Calculated properties

When Li$_{3}$Zn$_{4}$TaSe$_{8}$ in P$\bar{4}$ is calculated with r2SCAN, the unit-cell volume is 380.3 Å³ and the number of atoms in the cell is 16. We ran PBE on defect chalcopyrite ZnGa2S4 in I-4 and found that its unit cell volume is 303.0 Å³ and its number of atoms in the cell is 14. We ran PBE on UOTe in P4/nmm and found that its unit-cell volume (6 atoms) is 133.8 Å³ and its volume per atom is 22.30 Å³. We ran PBE on PtPdGe$_{2}$ in Pmn2$_{1}$ and found that its unit cell volume (Z = 2) is 133.6 Å³. We ran r2SCAN on ScPdP in Pnma and found that its volume of the conventional unit cell (12 atoms) is 189.2 Å³. We ran r²SCAN+SOC on TaZrVN$_{3}$ in P$\bar{6}$ and found that its unit cell volume (Z = 1) is 66.24 Å³. We ran r2SCAN on In$_{3}$Al$_{4}$As$_{4}$P$_{3}$ in R3m and found that its cell volume (hexagonal axes) is 1010 Å³ and its number of formula units Z is 3. We ran r²SCAN+U on Sr$_{16}$MnV$_{7}$O$_{32}$ in Pmmm and found that its cell volume is 743.1 Å³, its number of formula units Z is 1 and its volume per atom is 13.27 Å³. We ran HSE06 on Cu$_{2}$SiSe$_{2}$S in Cmc2$_{1}$ and found that its volume of the conventional unit cell (Z = 4) is 475.9 Å³. When B1 CdO is calculated with r²SCAN+D3(BJ), the unit-cell volume is 104.2 Å³ and the number of formula units Z is 4. We ran HSE06 on Pb$_{5}$HgSe$_{6}$ in C2/m and found that its unit-cell volume (Z = 2) is 683.0 Å³ and its volume per atom is 28.46 Å³. We ran PBE on Pb$_{2}$InNbO$_{6}$ in P4/mmm and found that its cell volume V is 142.4 Å³, its number of atoms in the cell is 10 and its volume per atom is 14.24 Å³.